rhombohedral indium in R-3m, no. 166 was studied in optPBE-vdW, where its unit cell volume (hexagonal axes, 9 atoms) equals 255.6 Å³.

tetragonal WAlO4 (tungsten aluminum oxide) in I4_1/a, no. 88 was studied in CHGNet 0.3.0 (machine-learned potential), where its unit cell volume equals 515.8 Å³ and its number of atoms in the cell equals 48.

orthorhombic CsZnScS3 (cesium zinc scandium sulfide) in Cmcm, no. 63 was studied in r2SCAN+rVV10, where its unit cell volume (Z = 4) equals 589.9 Å³.

Within PET-OMat-S (machine-learned potential), orthorhombic Zn2SnGeAs4 in Fmm2, no. 42 is found to have a unit cell volume of 795.7 Å³ and a number of formula units Z of 4.

rhombohedral MgZnGe2O6 in R3, no. 146 was studied in MACE-MPA-0 (machine-learned potential), where its unit cell volume (hexagonal axes) equals 306.3 Å³ and its number of formula units Z equals 3.

Within r2SCAN+rVV10, trigonal CaZn2N2 (calcium zinc nitride) in P-3m1, no. 164 is found to have a unit cell volume of 60.65 Å³ and a number of formula units Z of 1.

cubic ScNiAs (scandium nickel arsenide) in F-43m, no. 216 was studied in SCAN, where its unit cell volume (Z = 4) equals 192.9 Å³.

Within DFT-r2SCAN, monoclinic TaNbAsP in Pc, no. 7 is found to have a unit cell volume (8 atoms) of 133.2 Å³.